{"formula": "B1 SrTe(110) surface", "case": "14.0 Å film", "xc": "GGA-PBEsol", "avg. NN distance r_NN [Å]": 3.239, "film thickness t from the outermost nuclear positions [Å]": 11.83, "smallest interatomic separation [Å]": 3.184}
{"formula": "monoclinic ordered Sc0.6Ga0.4N(100) surface", "sg": "C2/m", "case": "18.0 Å film", "xc": "GGA-PBEsol", "avg. NN distance r_NN [Å]": 2.088, "film thickness t from the outermost nuclear positions [Å]": 16.90, "smallest interatomic separation [Å]": 1.885}
{"formula": "rhombohedral ordered Ga0.5Al0.5P(11-20) surface", "sg": "R3m", "case": "5.8 Å film", "xc": "GGA-PBEsol", "avg. NN distance r_NN [Å]": 2.337, "film thickness t from the outermost nuclear positions [Å]": 4.261, "smallest interatomic separation [Å]": 2.317}
{"formula": "cubic CsAu", "sg": "Pm-3m", "case": "+1% biaxial strain in the (001) plane, other dimensions held", "xc": "GGA-PBEsol", "avg. NN distance r_NN [Å]": 3.616, "min. Cs–1NN distance [Å]": 3.616, "longest Cs–X distance (X = first-shell neighbor) [Å]": 3.616}
{"formula": "nickeline (NiAs)", "case": "+2% biaxial strain in the (0001) plane, other dimensions held", "xc": "GGA-PBEsol", "avg. NN distance r_NN [Å]": 2.454, "min. Ni–1NN distance [Å]": 2.454, "longest Ni–X distance (X = first-shell neighbor) [Å]": 2.470}
{"formula": "rhombohedral ordered Zn0.5Hg0.5Se0.5Te0.5(11-20) surface", "sg": "R3m", "case": "8.8 Å film", "xc": "GGA-PBE", "avg. NN distance r_NN [Å]": 2.576, "film thickness t from the outermost nuclear positions [Å]": 7.641, "smallest interatomic separation [Å]": 2.453}
{"formula": "tetragonal WGeSi(100) surface", "sg": "I4mm", "case": "6.5 Å film", "xc": "GGA-PBEsol", "avg. NN distance r_NN [Å]": 2.574, "film thickness t from the outermost nuclear positions [Å]": 5.120, "smallest interatomic separation [Å]": 2.523}
{"formula": "hexagonal AgInO2", "sg": "P63/mmc", "case": "on the lattice of AgGaO2", "xc": "GGA-PBEsol", "avg. NN distance r_NN [Å]": 1.980, "average of the 6 shortest interatomic distances from the In site [Å]": 2.065}
{"formula": "rock-salt PbSe", "sg": "Fm-3m", "case": "-3% uniaxial strain along [111], other dimensions held", "xc": "GGA-PBE", "avg. NN distance r_NN [Å]": 3.078, "min. Se–1NN distance [Å]": 3.078, "longest Se–X distance (X = first-shell neighbor) [Å]": 3.078}
{"formula": "tetragonal BaAg2As2", "sg": "I4/mmm", "case": "on the lattice of BaPd2As2", "xc": "GGA-PBEsol", "avg. NN distance r_NN [Å]": 2.704, "average of the 4 shortest interatomic distances from the Ag site [Å]": 2.612}
{"formula": "2H delafossite CuAlO2", "case": "+2% biaxial strain in the (0001) plane, other dimensions held", "xc": "GGA-PBEsol", "avg. NN distance r_NN [Å]": 1.880, "min. Cu–1NN distance [Å]": 1.863, "longest Cu–X distance (X = first-shell neighbor) [Å]": 1.863}
{"formula": "Ni2In3", "case": "(0001)-oriented film, about 10 Å thick, with Ge for the outermost In", "xc": "LDA", "avg. NN distance r_NN [Å]": 2.503, "distance between the outermost atomic planes [Å]": 8.340, "nearest-neighbour distance from a substitution site to the rest of the slab [Å]": 2.383}
{"formula": "tetragonal InAl2PAs2", "sg": "I-4m2", "case": "+1.5% biaxial strain in the (001) plane, other dimensions held", "xc": "GGA-PBEsol", "avg. NN distance r_NN [Å]": 2.482, "min. Al–1NN distance [Å]": 2.436, "longest Al–X distance (X = first-shell neighbor) [Å]": 2.480}
{"formula": "CrB-type NiB", "case": "-2.4% biaxial strain in the (100) plane, other dimensions held", "xc": "GGA-PBEsol", "avg. NN distance r_NN [Å]": 1.888, "min. B–1NN distance [Å]": 1.752, "longest B–X distance (X = first-shell neighbor) [Å]": 1.752}
{"formula": "cubic NiBiSe", "sg": "P213", "case": "on the lattice of PtBiSe", "xc": "GGA-PBEsol", "avg. NN distance r_NN [Å]": 2.638, "average of the 6 shortest interatomic distances from the Ni site [Å]": 2.672}
{"formula": "BiSb3Se6", "case": "sheet, +1.5% biaxial strain in its plane", "xc": "GGA-PBEsol", "avg. NN distance r_NN [Å]": 2.811, "distance between the outermost atomic planes [Å]": 6.793, "min. Sb–1NN distance [Å]": 2.722, "longest Sb–X distance (X = first-shell neighbor) [Å]": 3.066}
{"formula": "LiPt", "sg": "P-6m2", "case": "(11-20) surface, 5.5 Å film", "xc": "GGA-PBE", "avg. NN distance r_NN [Å]": 2.629, "film thickness t from the outermost nuclear positions [Å]": 4.765, "smallest interatomic separation [Å]": 2.552}
{"formula": "cubic InSe", "sg": "Fm-3m", "case": "on the lattice of InTe", "xc": "GGA-PBEsol", "avg. NN distance r_NN [Å]": 3.079, "average of the 6 shortest interatomic distances from the Se site [Å]": 3.079}
{"formula": "orthorhombic NbW(010) surface", "sg": "Cmmm", "case": "11.4 Å film", "xc": "GGA-PBE", "avg. NN distance r_NN [Å]": 2.753, "film thickness t from the outermost nuclear positions [Å]": 9.160, "smallest interatomic separation [Å]": 2.685}
{"formula": "zinc-blende BP", "sg": "F-43m", "case": "-4.5% biaxial strain in the (111) plane, other dimensions held", "xc": "GGA-PBEsol", "avg. NN distance r_NN [Å]": 1.890, "min. P–1NN distance [Å]": 1.890, "longest P–X distance (X = first-shell neighbor) [Å]": 1.931}
{"formula": "cubic YZn", "sg": "Pm-3m", "case": "on the lattice of YCd", "xc": "GGA-PBEsol", "avg. NN distance r_NN [Å]": 3.194, "average of the 8 shortest interatomic distances from the Zn site [Å]": 3.194}
{"formula": "AlB3N4", "sg": "P-4m2", "case": "-2.25% biaxial strain in the (100) plane, other dimensions held", "xc": "GGA-PBEsol", "avg. NN distance r_NN [Å]": 1.594, "min. Al–1NN distance [Å]": 1.789, "longest Al–X distance (X = first-shell neighbor) [Å]": 1.799}
{"formula": "AlB2-type YB2", "case": "-3.6% biaxial strain in the (0001) plane, other dimensions held", "xc": "GGA-PBEsol", "avg. NN distance r_NN [Å]": 2.095, "min. Y–1NN distance [Å]": 2.641, "longest Y–X distance (X = first-shell neighbor) [Å]": 2.641}
{"formula": "rhombohedral HfNbC2", "sg": "R-3m", "case": "on the lattice of HfZrC2", "xc": "GGA-PBEsol", "avg. NN distance r_NN [Å]": 2.307, "average of the 6 shortest interatomic distances from the Nb site [Å]": 2.295}